Calculated properties

Q: What does r2SCAN+U give for NiMg2O3 (space group Immm, orthorhombic)?
A: The percent change in lattice parameter a per 1% change in volume is 0.33, the percentage b-axis strain at 1% volumetric strain is 0.34 and the percent change in lattice parameter c per 1% change in volume is 0.34.

Task: estimate the r2SCAN result for Mg2Pd3Ag3 (space group Pmmm).
Answer: bulk elastic modulus 116 GPa

Q: What does r2SCAN give for InIrHf2 (space group P4/mmm, tetragonal) (remark: metallic, and in good metals electrons carry most of the heat)?
A: The Pugh ratio (K/G) is 1.97, the longitudinal sound velocity vL is 4.07 km/s, the speed of sound (transverse waves) is 2.24 km/s, the mean acoustic wave velocity is 2.50 km/s, the Debye temperature is 277 K and the minimum lattice thermal conductivity is 0.66 W m-1 K-1.

Q: What does r2SCAN+SOC give for negative charge carriers (e⁻) in Sr3P4 (space group Fdd2, orthorhombic) (remark: The undoped crystal's own electrons and holes change the coefficient by 10 μV/K or more up to 10¹⁸ per cm³ at 900 K, and the second set's often at heavier doping and lower temperature too. Those values hang on the gap, and on giving electrons and holes the same relaxation time. r2SCAN usually makes a gap too narrow. HSE06 gives these bands a gap of 1.49 eV)?
A: The thermopower S with 1e+18 carriers/cm³ at 600 K is -633 uV/K, the thermopower S with 1e+19 carriers/cm³ at 600 K is -436 uV/K, the thermopower S with 1e+20 carriers/cm³ at 600 K is -250 uV/K and the thermopower S with 1e+21 carriers/cm³ at 600 K is -92 uV/K.

Task: estimate the MS2 result for ScNa2PSe2S2 (space group P2/m, monoclinic) (remark: doubtful: it includes the strain energy of another functional's geometry).
Answer: ΔEf -1.04 eV atom⁻¹

Q: What does PBEsol give for YScAgHg3 (space group P1) (remark: doubtful: the cells may differ in a second way, such as a distortion that only some of them made, so their differences needn't come from the stated change)?
A: The average distance from each atom to its closest neighbor is 2.901 angstrom, the mean separation ⟨d⟩ between silver and its 10 closest neighbors is 3.018 angstrom and the mean separation ⟨d⟩ between mercury and its 10 closest neighbors is 3.077 angstrom.

Task: estimate the MACE-MPA-0 (machine-learned potential) result for AlNi2Ta2 (space group P4/mbm, tetragonal).
Answer: VRH shear modulus G 62.69 GPa, VRH Young's modulus 169.4 GPa, c11 249.4 GPa, c12 133.8 GPa, c13 177.6 GPa and c33 241.7 GPa

Task: estimate the r2SCAN+rVV10 result for IrNaRb2Cl6 (space group P-3m1, trigonal).
Answer: 11 component of the elastic stiffness tensor in Voigt notation 37.1 GPa, 12 component of the elastic stiffness tensor in Voigt notation 10.9 GPa, 13 component of the elastic stiffness tensor in Voigt notation 2.9 GPa, 33 component of the elastic stiffness tensor in Voigt notation 21.9 GPa, 44 component of the elastic stiffness tensor in Voigt notation 2.7 GPa and 14 component of the elastic stiffness tensor in Voigt notation 1.6 GPa